Calculated properties

When wurtzite cadmium telluride is calculated with r2SCAN+rVV10, the cell volume V is 138.6 Å³ and the number of formula units Z is 2.